DFT results

Compound, Space group, Case, Functional, Result
kyanite (Al2SiO5), P-1, interstitial F, "r2SCAN, against HSE06's band edges", donor ionisation energy (E_C − E_D) 5.32 eV; acceptor ionization energy ΔE_A from the valence band edge 2.38 eV; depth of the defect's deepest level from the nearer band edge 2.38 eV
TeOF2, Pca21, -, PET-OMAD-S+D3(BJ) (machine-learned potential), wavenumber of the lowest-lying optical phonon at the Brillouin zone centre (negative if imaginary) 48.53 1/cm